First-principles data

According to r2SCAN+rVV10, I4/mmm PbF4 (001) deposited on P3_121 BaZnO2 (01-12) has an interface separation energy of 1.74 J/m2, a shortest distance across the interface of 2.01 Å and an interface dipole Δ of 3.31 eV. At the r2SCAN+rVV10 level, Fm-3m Th (100) deposited on P4/nmm PrOBr (001) (remark: this method failed a lab check: work of separation) shows an interface separation energy of 0.47 J/m2. At the r2SCAN+rVV10 level, Pbcn FeAl3Si2 (001) deposited on F-43m ZnTe (100) (remark: this method failed a lab check: work of separation) shows an interface separation energy of 1.50 J/m2. According to r2SCAN+rVV10, R-3m CaCN2 (01-12) deposited on I-42m Cu2ZnGeSe4 (001) has an interface separation energy of 0.58 J/m2, a shortest distance across the interface of 2.05 Å and an interface dipole Δ of -1.18 eV. At the r2SCAN+rVV10 level, R-3m BaGeF6 (01-12) deposited on P3_121 GaAsO4 (01-12) shows an interface separation energy of 0.681 J/m2, a shortest distance across the interface of 1.87 Å and an interface dipole Δ of -1.44 eV. According to r2SCAN+rVV10, P6_3/mmc Mg (10-10) deposited on I4/m Nb4N5 (100) has an interface separation energy of 2.17 J/m2, a shortest distance across the interface of 2.09 Å and a ΔΦ (Mg relative to Nb4N5) of -0.790 eV. At the r2SCAN+rVV10 level, I4/mmm In (101) deposited on Pm-3m ScPt3 (111) shows an interface separation energy of 2.61 J/m2, a shortest distance across the interface of 2.75 Å and a ΔΦ (In relative to ScPt3) of -0.948 eV. According to r2SCAN+rVV10, TiN (001)/ZrO2-terminated BaZrO3 (001) (remark: this method failed a lab check: a work of adhesion's change between two substrates) has a work of interfacial separation per unit area of 0.900 J/m2, a min(W_sep, 2γ_metal) of 0.902 J/m2 and a θ_c of 120 deg.